According to r²SCAN, BaCuP (space group P-6m2) (remark: signs depend on the cell's orientation) has a piezoelectric stress coefficient e22 of -0.28 C/m².

According to r²SCAN, Ca2AlTiSi2O9F (space group P1) (remark: signs depend on the cell's orientation) has a piezoelectric stress coefficient e11 of -0.01 C/m², a piezoelectric stress coefficient e12 of 0.02 C/m², a piezoelectric stress coefficient e13 of 0.07 C/m², a piezoelectric stress coefficient e14 of -0.03 C/m², a piezoelectric stress coefficient e15 of -0.04 C/m² and a piezoelectric stress coefficient e16 of 0.06 C/m².

At the r2SCAN+U and HSE06 level, Ni3B7O13I (space group F-43c) (remark: signs depend on the cell's orientation) shows a piezoelectric stress coefficient e14 of 2.55 C/m².

According to r2SCAN+rVV10 and r2SCAN, BaSe3 (space group P-421m) (remark: signs depend on the cell's orientation) has a piezoelectric stress coefficient e14 of -0.16 C/m² and a piezoelectric stress coefficient e36 of -0.26 C/m².

According to r2SCAN+rVV10 and r2SCAN, barium oxychloride (Ba4OCl6) (space group P6_3mc) (remark: signs depend on the cell's orientation) has a piezoelectric stress coefficient e15 of 0.05 C/m², a piezoelectric stress coefficient e31 of 0.08 C/m² and a piezoelectric stress coefficient e33 of -0.33 C/m².

According to r²SCAN, silver metaborate (AgBO2) (space group Cc) (remark: signs depend on the cell's orientation) has a piezoelectric stress coefficient e11 of 0.05 C/m², a piezoelectric stress coefficient e12 of -0.15 C/m², a piezoelectric stress coefficient e13 of 0.12 C/m², a piezoelectric stress coefficient e15 of 0.00 C/m², a piezoelectric stress coefficient e24 of -0.06 C/m² and a piezoelectric stress coefficient e26 of -0.06 C/m².